First-principles data

r2SCAN run on orthorhombic CaGe3Rh [Cmmm, orthorhombic] finished: unscreened Drude plasma energy = 4.28 eV, unscreened plasma energy (minimum over polarisation directions) = 3.25 eV, energy of the lowest-lying plasmon = 15.54 eV, plasmonic quality factor −ε_1/ε_2 at 633 nm = 0.03, solar absorptivity of the opaque material = 45 %, visible light transmission (VLT) through a 10 nm film = 40 %
PBEsol run on orthorhombic Ca2CdO3 [Immm, orthorhombic] finished: frequency of the lowest Γ-point optical mode (negative values denote imaginary frequencies) = 117.1 cm⁻¹, average high-frequency dielectric constant = 4.520, zero-frequency electronic refractive index (directional average) = 2.126